DFT results

Calculations on Cs2KMoBr6 (Fm-3m) with r2SCAN+U+rVV10 yield an energy above hull of 15 meV/atom and a density of 4.04 g/cm³.